| formula | symmetry | functional | result |
|---|---|---|---|
| SrAg2S2 | P-3m1, no. 164 | r²SCAN | average second-order on-site IFC of Ag atoms 33 N/m; average second-order on-site IFC of Sr atoms 81 N/m; average second-order on-site IFC of S atoms 87 N/m |
| MgTi2O5 | Cmcm, no. 63 | r²SCAN | average second-order on-site IFC of Mg atoms 151 N/m; average second-order on-site IFC of Ti atoms 513 N/m; average second-order on-site IFC of O atoms 242 N/m |
| Sc3InS6 | R3, no. 146 | r²SCAN | average second-order on-site IFC of Sc atoms 127 N/m; average second-order on-site IFC of In atoms 109 N/m; average second-order on-site IFC of S atoms 113 N/m |
| InMo3Te3 | P63/m, no. 176 | r²SCAN+rVV10 | average second-order on-site IFC of In atoms 11 N/m; average second-order on-site IFC of Mo atoms 267 N/m; average second-order on-site IFC of Te atoms 98 N/m |
| MgCr2Se4 | Fd-3m, no. 227 | r²SCAN | average second-order on-site IFC of Mg atoms 97 N/m; average second-order on-site IFC of Cr atoms 167 N/m; average second-order on-site IFC of Se atoms 129 N/m |
| Pd2Ga2Al | P-3m1, no. 164 | r²SCAN | average second-order on-site IFC of Pd atoms 133 N/m; average second-order on-site IFC of Ga atoms 98 N/m; average second-order on-site IFC of Al atoms 110 N/m |
| Ba3MgGe2 | Ibam, no. 72 | r²SCAN | average second-order on-site IFC of Ba atoms 51 N/m; average second-order on-site IFC of Mg atoms 51 N/m; average second-order on-site IFC of Ge atoms 58 N/m |
| BaAgF4 | I4/mcm, no. 140 | r²SCAN | average second-order on-site IFC of Ag atoms 227 N/m; average second-order on-site IFC of Ba atoms 117 N/m; average second-order on-site IFC of F atoms 79 N/m |